V2Mo3O14 in C2 / r²SCAN+rVV10 / total magnetic moment per atom 0.00 μ_B/atom